MgTi2N3 (Immm, orthorhombic), spin-orbit: if heavy
functional: r2SCAN meta-GGA
resistivity at 300 K of a square wire 8 nm wide in r2SCAN, with any correction for spin-orbit coupling: 33.2 μΩ cm